Computed values

At the PET-OMat (a learned potential that was trained on PBE), at its own relaxed structure and not DFT's level, InF3 (R-3c) shows a cell volume V (hexagonal axes) of 388.3 Å³ and a number of formula units Z of 6.

According to rev-vdW-DF2, AgPdCuSn (I-4m2) has a cell volume V (Z = 2) of 135.3 Å³.

According to PET-MAD-S 1.6 (machine-learned potential), Sc4LiCu2Zn (R-3m) has a cell volume V (hexagonal axes) of 425.8 Å³ and a number of atoms in the cell of 24.

At the GGA-PBE level, CdCu3O4 (Pm) shows a cell volume V (8 atoms) of 100.8 Å³.